We ran r²SCAN on Al6CoRu5 [Immm] and found that its ρ × λ (worst axis) is 10.4 ×10⁻¹⁶ Ω m². We ran r²SCAN on GeIr2Sn [P21/c] and found that its ρ × λ (worst axis) is 24.6 ×10⁻¹⁶ Ω m². We ran r²SCAN on RuTe6Ti3 [R-3] and found that its ρ × λ (worst axis) is 65.7 ×10⁻¹⁶ Ω m² and its current spin polarisation P is 55 %. When K2Pa2Se6U [C2/m] is calculated with r²SCAN+rVV10, the ρ × λ (worst axis) is 514 ×10⁻¹⁶ Ω m² and the current spin polarisation P is 100 %. When AgRh4Sn3Sr2 [P-4m2] is calculated with r²SCAN, the ρ × λ (worst axis) is 34.2 ×10⁻¹⁶ Ω m². When Ga5V2 [P4/mbm] is calculated with r²SCAN, the ρ × λ (worst axis) is 93.7 ×10⁻¹⁶ Ω m². We ran r²SCAN on MgZn4Al2 [I4/mmm] and found that its ρ × λ (worst axis) is 10.3 ×10⁻¹⁶ Ω m². We ran r²SCAN on BaIn4Sn2 [Cmmm] and found that its ρ × λ (worst axis) is 24.1 ×10⁻¹⁶ Ω m². When AlGa2YZn [I-4m2] is calculated with r²SCAN, the ρ × λ (worst axis) is 19.0 ×10⁻¹⁶ Ω m². We ran r²SCAN on Rh2Pt3Cu [P4/mmm] and found that its ρ × λ (worst axis) is 10.1 ×10⁻¹⁶ Ω m².